DFT results

According to r²SCAN+U, Li$_3$V$_5$O$_{10}$ (P-1) has a nearest neighbours (V–O) of 1.75 Å and a nearest neighbours (Li–O) of 1.93 Å.

According to r²SCAN+rVV10, Sc$_2$CF$_2$ (P-3m1) has a nearest neighbours (Sc–F) of 2.19 Å and a nearest neighbours (Sc–C) of 2.28 Å.

According to r²SCAN+rVV10, C14H15BrINO2 (P-1) has a nearest neighbours (H–N) of 1.03 Å, a nearest neighbours (C–H) of 1.08 Å, a nearest neighbours (C–O) of 1.24 Å, a nearest neighbours (C–N) of 1.36 Å, a nearest neighbours (C–C) of 1.37 Å and a nearest neighbours (C–Br) of 1.90 Å.

According to r²SCAN+rVV10, TlMnPuSe3 (Cmcm) has a nearest neighbours (Mn–Se) of 2.48 Å, a nearest neighbours (Pu–Se) of 2.92 Å and a nearest neighbours (Tl–Se) of 3.36 Å.

According to r2SCAN, Y$_2$FeGe$_2$ (C2/m) has a nearest neighbours (Fe–Ge) of 2.42 Å and a nearest neighbours (Y–Ge) of 2.93 Å.

According to r2SCAN, Ti$_3$AuCN (P-3m1) has a nearest neighbours (Ti–N) of 2.05 Å, a nearest neighbours (Ti–C) of 2.07 Å and a nearest neighbours (Ti–Au) of 2.83 Å.

At the r²SCAN+rVV10 level, BaPa2Se5 (I4/mcm) shows a nearest neighbours (Pa–Se) of 2.85 Å and a nearest neighbours (Ba–Se) of 3.41 Å.

According to r2SCAN, PaCmO$_4$ (R-3m) has a nearest neighbours (Pa–O) of 2.18 Å and a nearest neighbours (Cm–O) of 2.43 Å.

At the r²SCAN+rVV10 level, lanthanum fluoride selenide (Pnma) shows a nearest neighbours (La–F) of 2.44 Å and a nearest neighbours (La–Se) of 2.98 Å.

According to r2SCAN, Pt$_2$AuGa (P4/mmm) has a nearest neighbours (Pt–Ga) of 2.61 Å and a nearest neighbours (Au–Au) of 2.90 Å.

According to r²SCAN+rVV10, La$_2$AcS$_3$ (Immm) has a nearest neighbours (La–S) of 2.94 Å and a nearest neighbours (Ac–S) of 2.97 Å.

At the r2SCAN level, AuGe$_2$SiP$_4$ (Fmm2) shows a nearest neighbours (Si–P) of 2.25 Å, a nearest neighbours (Ge–P) of 2.37 Å and a nearest neighbours (Au–P) of 2.41 Å.

According to r2SCAN, Ba$_{10}$SrCa$_6$ (C2/m) has a nearest neighbours (Ba–Ca) of 3.99 Å, a nearest neighbours (Ba–Ba) of 4.16 Å and a nearest neighbours (Sr–Ca) of 4.33 Å.

At the r²SCAN+U+rVV10 level, PbFe4As10O22 (P-1) shows a nearest neighbours (As–O) of 1.74 Å, a nearest neighbours (Fe–O) of 1.95 Å and a nearest neighbours (Pb–O) of 2.52 Å.

According to r2SCAN, Gd$_4$RhIn (F-43m) has a nearest neighbours (Gd–Rh) of 2.84 Å, a nearest neighbours (In–In) of 3.19 Å and a nearest neighbours (Gd–In) of 3.28 Å.

At the r2SCAN level, SrAu$_2$ZnGa$_2$ (P-3m1) shows a nearest neighbours (Au–Ga) of 2.55 Å, a nearest neighbours (Au–Zn) of 2.86 Å and a nearest neighbours (Sr–Ga) of 3.36 Å.